Formula & Space group & Method & Remark & Result \\
\hline
orthorhombic IrRuNiV & Pmmm, No. 47 & r²SCAN & - & C11 406 GPa; C12 238 GPa; C13 234 GPa; C22 466 GPa; C23 187 GPa; C33 479 GPa \\
tetragonal Zn3Ti2 & P4/m, No. 83 & r²SCAN & - & C16 -19.5 GPa \\
rhombohedral Cu5Rh3 & R-3m, No. 166 & r²SCAN & - & C11 327 GPa; C12 156 GPa; C13 125 GPa; C33 305 GPa; C44 64.8 GPa; C14 33.6 GPa \\
Ti3NbMn & C2/m & r²SCAN & - & C46 -6.6 GPa \\
CsCl-type InLa & - & r²SCAN & - & C11 63.3 GPa; C12 45.8 GPa; C44 40.6 GPa \\
tetragonal RhBa2O4 & I41/acd, No. 142 & r²SCAN & - & C11 218 GPa; C12 85.1 GPa; C13 68.3 GPa; C33 177 GPa; C44 41.1 GPa \\
orthorhombic Fe2BaSe3 & Pmc21, No. 26 & r2SCAN+rVV10 & - & C11 87.3 GPa; C12 34.2 GPa; C13 27.7 GPa; C22 61.9 GPa; C23 26.3 GPa; C33 49.6 GPa \\
tetragonal Ga2Ru4MnCr & P4/mmm, No. 123 & r²SCAN & - & C11 393 GPa; C12 99.7 GPa; C13 168 GPa; C33 342 GPa; C44 154 GPa; C66 80.0 GPa \\
Ba5CaMg4 & P4/mmm & r²SCAN & - & C11 23.3 GPa; C12 10.3 GPa; C13 12.0 GPa; C33 21.0 GPa; C44 15.9 GPa; C66 15.0 GPa \\
monoclinic Sn2Be2As3P & C2, No. 5 & r²SCAN & - & C46 -1.4 GPa \\
tetragonal Ga7InBa2 & P-4m2, No. 115 & r²SCAN & - & C11 83.5 GPa; C12 34.2 GPa; C13 34.8 GPa; C33 93.3 GPa; C44 38.8 GPa; C66 38.7 GPa \\
monoclinic Mn2CoO6 & C2/m, No. 12 & r2SCAN+U+rVV10 & - & C11 57.2 GPa; C12 37.1 GPa; C13 73.6 GPa; C22 368 GPa; C23 57.2 GPa; C33 235 GPa \\
PdVTe4 & Cm & r2SCAN+rVV10 & - & C44 16.5 GPa; C55 9.4 GPa; C66 25.2 GPa; C15 -4.4 GPa; C25 -3.3 GPa; C35 -14.0 GPa \\
monoclinic Al9Fe3Y & C2/m, No. 12 & r²SCAN & - & C11 242 GPa; C12 44.2 GPa; C13 46.7 GPa; C22 219 GPa; C23 66.6 GPa; C33 228 GPa \\
tetragonal SnHfO4 & I41/a, No. 88 & r²SCAN & elastically unstable & C16 52.1 GPa \\
BiScIn2S6 & P21/m & r2SCAN+rVV10 & - & C46 -1.8 GPa \\
CaAg2RuF8 & P2/m & r²SCAN & - & C11 28.7 GPa; C12 37.3 GPa; C13 21.5 GPa; C22 97.9 GPa; C23 39.3 GPa; C33 72.0 GPa \\
orthorhombic Ta2P & Pnnm, No. 58 & r²SCAN & - & C11 409 GPa; C12 138 GPa; C13 151 GPa; C22 395 GPa; C23 182 GPa; C33 352 GPa \\
triclinic CuEr2Ge4O12 & P-1, No. 2 & r²SCAN & - & C11 141 GPa; C12 74.9 GPa; C13 85.8 GPa; C22 177 GPa; C23 83.8 GPa; C33 202 GPa \\
orthorhombic Hg5O4Br2 & Ibam, No. 72 & r²SCAN & - & C11 88.8 GPa; C12 26.3 GPa; C13 52.4 GPa; C22 73.9 GPa; C23 38.7 GPa; C33 89.0 GPa \\
monoclinic Cu2FeSc8 & C2/m, No. 12 & r²SCAN & - & C11 109 GPa; C12 44.6 GPa; C13 52.3 GPa; C22 127 GPa; C23 46.1 GPa; C33 115 GPa \\
orthorhombic Fe2Ca3N4 & Imm2, No. 44 & r²SCAN & - & C11 131 GPa; C12 68.7 GPa; C13 32.1 GPa; C22 190 GPa; C23 75.6 GPa; C33 95.9 GPa \\
tetragonal SnGaIr2La & P4/nmm, No. 129 & r²SCAN & - & C11 171 GPa; C12 127 GPa; C13 119 GPa; C33 181 GPa; C44 32.5 GPa; C66 31.5 GPa \\
triclinic C9H11Cu2N15 & P-1, No. 2 & r2SCAN+rVV10 & - & C44 10.0 GPa; C55 8.3 GPa; C66 7.4 GPa; C14 1.2 GPa; C15 -13.2 GPa; C16 -3.2 GPa \\